DFT results

r²SCAN+rVV10 and r²SCAN gives Bi2OS2 (P4/nmm) a strongest infrared line wavenumber of 70 cm^-1, an intensity of the strongest infrared line of 2734 km/mol, a ΣI_IR of 6763 km/mol and a max. polar LO freq. of 513 cm^-1. r²SCAN+U and HSE06 gives Ce$_{2}$O$_{7}$Si$_{2}$ (P2$_{1}$/c) a strongest infrared line wavenumber of 919 cm^-1, an intensity of the strongest infrared line of 1151 km/mol, a ΣI_IR of 8808 km/mol and a max. polar LO freq. of 1131 cm^-1. r²SCAN+U and HSE06 predicts that BCrO$_{4}$Pb (Pnma) has a strongest infrared line wavenumber of 1233 cm^-1, an intensity of the strongest infrared line of 1833 km/mol, a ΣI_IR of 6589 km/mol and a max. polar LO freq. of 1332 cm^-1. r²SCAN predicts that HfO$_{8}$W$_{2}$ (P2$_{1}$3) has a strongest infrared line wavenumber of 756 cm^-1, an intensity of the strongest infrared line of 5601 km/mol, a ΣI_IR of 13150 km/mol and a max. polar LO freq. of 1038 cm^-1. r²SCAN+rVV10 and r²SCAN gives GaSe$_{2}$ (P$\bar{1}$) a strongest infrared line wavenumber of 190 cm^-1, an intensity of the strongest infrared line of 179 km/mol, a ΣI_IR of 433 km/mol and a max. polar LO freq. of 309 cm^-1. r²SCAN predicts that CaHfF6 (Fm-3m) has a strongest infrared line wavenumber of 486 cm^-1, an intensity of the strongest infrared line of 1862 km/mol, a ΣI_IR of 2571 km/mol and a max. polar LO freq. of 600 cm^-1. r²SCAN predicts that KO$_{12}$PS$_{2}$Sb$_{2}$ (P$\bar{1}$) has a strongest infrared line wavenumber of 997 cm^-1, an intensity of the strongest infrared line of 1922 km/mol, a ΣI_IR of 15124 km/mol and a max. polar LO freq. of 1285 cm^-1. r²SCAN predicts that BiO$_{6}$Sr$_{2}$Ta (C2/m) has a strongest infrared line wavenumber of 60 cm^-1, an intensity of the strongest infrared line of 2074 km/mol, a ΣI_IR of 15306 km/mol and a max. polar LO freq. of 666 cm^-1. r²SCAN+rVV10 and r²SCAN predicts that γ-In$_{2}$Se$_{3}$ (P6$_{1}$) has a strongest infrared line wavenumber of 209 cm^-1, an intensity of the strongest infrared line of 219 km/mol, a ΣI_IR of 945 km/mol and a max. polar LO freq. of 241 cm^-1. r²SCAN predicts that N$_{3}$O$_{11}$RbU (R$\bar{3}$c) has a strongest infrared line wavenumber of 1538 cm^-1, an intensity of the strongest infrared line of 3068 km/mol, a ΣI_IR of 6695 km/mol and a max. polar LO freq. of 1581 cm^-1. r²SCAN+rVV10 and r²SCAN gives ClIPb (Pnma) a strongest infrared line wavenumber of 32 cm^-1, an intensity of the strongest infrared line of 186 km/mol, a ΣI_IR of 733 km/mol and a max. polar LO freq. of 205 cm^-1. r²SCAN+rVV10 and r²SCAN gives As$_{3}$HSr$_{5}$ (P6$_{3}$/mcm) a strongest infrared line wavenumber of 625 cm^-1, an intensity of the strongest infrared line of 3398 km/mol, a ΣI_IR of 7047 km/mol and a max. polar LO freq. of 663 cm^-1. r²SCAN+rVV10 and r²SCAN gives As$_{3}$Ge$_{2}$Si (C2/m) a strongest infrared line wavenumber of 351 cm^-1, an intensity of the strongest infrared line of 142 km/mol, a ΣI_IR of 437 km/mol and a max. polar LO freq. of 429 cm^-1. r²SCAN+U and HSE06 predicts that Ba$_{2}$Cu$_{2}$F$_{12}$Ni (P$\bar{1}$) has a strongest infrared line wavenumber of 452 cm^-1, an intensity of the strongest infrared line of 458 km/mol, a ΣI_IR of 3721 km/mol and a max. polar LO freq. of 574 cm^-1. r²SCAN+U and HSE06 gives AlFeO$_{6}$Te (P$\bar{3}$1c) a strongest infrared line wavenumber of 550 cm^-1, an intensity of the strongest infrared line of 2683 km/mol, a ΣI_IR of 8282 km/mol and a max. polar LO freq. of 793 cm^-1. r²SCAN gives MgNa$_{2}$O$_{8}$P$_{2}$Sr (C2/c) a strongest infrared line wavenumber of 1030 cm^-1, an intensity of the strongest infrared line of 1426 km/mol, a ΣI_IR of 7763 km/mol and a max. polar LO freq. of 1176 cm^-1. r²SCAN predicts that K$_{2}$O$_{3}$Ti (Cmcm) has a strongest infrared line wavenumber of 361 cm^-1, an intensity of the strongest infrared line of 1918 km/mol, a ΣI_IR of 3836 km/mol and a max. polar LO freq. of 858 cm^-1. r²SCAN+U and HSE06 predicts that CoFeF4 (P21/c) has a strongest infrared line wavenumber of 415 cm^-1, an intensity of the strongest infrared line of 328 km/mol, a ΣI_IR of 1397 km/mol and a max. polar LO freq. of 539 cm^-1. r²SCAN gives LaAuO (P4/nmm) a strongest infrared line wavenumber of 308 cm^-1, an intensity of the strongest infrared line of 1585 km/mol, a ΣI_IR of 2778 km/mol and a max. polar LO freq. of 532 cm^-1.